Calculated properties

- BeNiHfS4 in Pnma: r2SCAN+rVV10 magnetization M 0.00 μB/atom
- Ru2HfGe in Fm-3m: r²SCAN magnetization M 0.00 μB/atom
- HgGe5Si2SbAs in P3m1: r²SCAN magnetization M 0.00 μB/atom
- RbCeBr3 in Pnma: r2SCAN+U magnetization M 0.40 μB/atom
- Sn2P2Se6 in P21/c: r2SCAN+rVV10 magnetization M 0.00 μB/atom
- Tl2VI4Cl2 in C2/m: r2SCAN+U+rVV10 magnetization M 0.11 μB/atom
- Mn2CoMg in F-43m, keeping the Mn2CoAl lattice: GGA-PBEsol (remark: doubtful) magnetization M 0.26 μB/atom
- 312 MAX phase Ti3GeC2: B3LYP magnetization M 0.00 μB/atom